Computed values

RuTi16Zn15O48 (R3) by r²SCANh → cell volume (hexagonal axes) 2455 Å³, number of atoms in the cell 240
WCuO3F2 (P2_1/m) by r²SCAN+U+rVV10 → volume of the conventional unit cell (Z = 2) 174.7 Å³